DFT results

SrSbSe₂F [P4/nmm, #129] | r2SCAN+rVV10 | total magnetic moment 0.00 μB/formula unit
InAlSe₃ [P6₁, #169] | r2SCAN+rVV10 | net magnetic moment 0.00 μB per formula unit